Computed values

HSE06 + spin-orbit coupling gives SrP (P-62m) a ratio of electrical conductivity to relaxation time at 600 K without doping of 9.3e-05 ×10¹⁸ per Ω m s and a ratio of electrical conductivity to relaxation time at 900 K without doping of 0.0067 ×10¹⁸ per Ω m s.
r2SCAN + spin-orbit coupling predicts that SrCaZnP2 (Cmc21) (remark: The undoped crystal's own electrons and holes change the coefficient by 10 μV/K or more up to 10¹⁸ per cm³ at 600 K and up to 10¹⁹ at 900 K, and the second set's often at heavier doping and lower temperature too. Those values hang on the gap, and on giving electrons and holes the same relaxation time. r2SCAN usually makes a gap too narrow. HSE06 gives these bands a gap of 0.99 eV) has an intrinsic a-axis conductivity per unit relaxation time (σ_a/τ) at room temperature of 3.7e-05 ×10¹⁸ per Ω m s, an intrinsic a-axis conductivity per unit relaxation time (σ_a/τ) at T = 600 K of 0.032 ×10¹⁸ per Ω m s, an intrinsic a-axis conductivity per unit relaxation time (σ_a/τ) at T = 900 K of 0.37 ×10¹⁸ per Ω m s, a σ_b/τ (undoped, 300 K) of 5e-06 ×10¹⁸ per Ω m s, a σ_b/τ (undoped, 600 K) of 0.0040 ×10¹⁸ per Ω m s and a σ_b/τ (undoped, 900 K) of 0.041 ×10¹⁸ per Ω m s.
r2SCAN + spin-orbit coupling gives K4BaU3O12 (Im-3m) a ratio of electrical conductivity to relaxation time at 900 K without doping of 0.00059 ×10¹⁸ per Ω m s.
HSE06 + spin-orbit coupling predicts that Ag5PTe2S4 (Amm2) has a ratio of electrical conductivity to relaxation time at room temperature without doping of 1.3 ×10¹⁸ per Ω m s, a ratio of electrical conductivity to relaxation time at 600 K without doping of 11 ×10¹⁸ per Ω m s and a ratio of electrical conductivity to relaxation time at 900 K without doping of 25 ×10¹⁸ per Ω m s.
r2SCAN + spin-orbit coupling predicts that CaAl2Si2-type BaMg2As2 (P-3m1) has a ratio of electrical conductivity to relaxation time at 900 K without doping of 0.0029 ×10¹⁸ per Ω m s.
r2SCAN + spin-orbit coupling gives LaCoAl4 (Pmma) (remark: The undoped crystal's own electrons and holes change the coefficient by 10 μV/K or more up to 10²⁰ per cm³ at 300 K, up to 10²¹ at 600 K and up to 10²¹ at 900 K, and the second set's often at heavier doping and lower temperature too. Those values, of which some even have their sign reversed, hang on the overlap, and on giving electrons and holes the same relaxation time. HSE06 gives these bands no gap) a ratio of c-axis electrical conductivity to relaxation time at room temperature without doping of 74 ×10¹⁸ per Ω m s, a ratio of c-axis electrical conductivity to relaxation time at 600 K without doping of 78 ×10¹⁸ per Ω m s and a ratio of c-axis electrical conductivity to relaxation time at 900 K without doping of 83 ×10¹⁸ per Ω m s.
DFT-HSE06 predicts that PrAgPb (P63mc) has an intrinsic a-axis conductivity per unit relaxation time (σ_a/τ) at room temperature of 71 ×10¹⁸ per Ω m s, an intrinsic a-axis conductivity per unit relaxation time (σ_a/τ) at T = 600 K of 71 ×10¹⁸ per Ω m s, an intrinsic a-axis conductivity per unit relaxation time (σ_a/τ) at T = 900 K of 72 ×10¹⁸ per Ω m s, a ratio of c-axis electrical conductivity to relaxation time at room temperature without doping of 26 ×10¹⁸ per Ω m s, a ratio of c-axis electrical conductivity to relaxation time at 600 K without doping of 28 ×10¹⁸ per Ω m s and a ratio of c-axis electrical conductivity to relaxation time at 900 K without doping of 31 ×10¹⁸ per Ω m s.
r2SCAN + spin-orbit coupling predicts that CaPdF4 (I4/mcm) (remark: The undoped crystal's own electrons and holes change the coefficient by 10 μV/K or more up to 10¹⁹ per cm³ at 900 K, and the second set's often at heavier doping and lower temperature too. Those values, of which some even have their sign reversed, hang on the gap, and on giving electrons and holes the same relaxation time. r2SCAN usually makes a gap too narrow. HSE06 gives these bands a gap of 3.42 eV; The holes are so heavy that they may hop rather than move in bands, which the calculation assumes) has a ratio of electrical conductivity to relaxation time at 900 K without doping of 0.0026 ×10¹⁸ per Ω m s.